DFT results

| formula | symmetry | theory | result |
|---|---|---|---|
| InGaAlSb₃ | P3m1 | SevenNet-l3i5 (machine-learned potential) | unit cell volume (6 atoms) 193.6 Å³ |
| CsAuF₄ | I4/mcm | DFT (r2SCAN) | unit cell volume 518.6 Å³; number of atoms in the cell 24; volume per atom 21.61 Å³ |
| Li2Sn5 | P4/mbm | PET-OMAD-S (machine-learned potential) | unit cell volume 320.2 Å³; number of formula units Z 2 |
| Ag2In2SeS3 | C2 | SevenNet-l3i5 (machine-learned potential) | unit cell volume (16 atoms) 418.9 Å³ |
| Rb₂HgSnBr₆ | R3̄ | r2SCAN+rVV10 | unit cell volume (hexagonal axes) 1042 Å³; number of atoms in the cell 30 |
| Ca₂Cu₂Al | Immm | DFT (r2SCAN) | unit cell volume 210.5 Å³; number of formula units Z 2 |
| B2 CoFe | - | EAM (force field) | unit cell volume (2 atoms) 22.75 Å³ |
| ZrVC₂ | R3̄m | DFT (r2SCAN) | unit cell volume (hexagonal axes, Z = 3) 130.7 Å³ |
| MgZn₄Se₅ | Imm2 | HSEsol | unit cell volume 1325 Å³; number of formula units Z 6 |
| ZrTiO₄ | P2/c | rigid-ion Morse (force field) | unit cell volume (12 atoms) 154.1 Å³; volume per atom 12.84 Å³ |
| Sr₃GeO | Imma | OFR2 | unit cell volume (Z = 4) 504.2 Å³ |
| K2ThGeSeS3 | Pm | DFT (PBEsol) | unit cell volume (8 atoms) 213.5 Å³; volume per atom 26.69 Å³ |
| SrInF₅ | C2/c | DFT (r2SCAN) | unit cell volume 356.7 Å³; number of atoms in the cell 28; volume per atom 12.74 Å³ |
| Ni₂CuGa | P4/mmm | DFT (LDA) | unit cell volume 43.57 Å³; number of atoms in the cell 4 |
| Gd₂GeO₅ | P2₁/c | DFT (r2SCAN) | unit cell volume 437.1 Å³; number of atoms in the cell 32 |
| V6PtNi | Pm-3 | DFT (LDA) | unit cell volume 100.5 Å³; number of atoms in the cell 8 |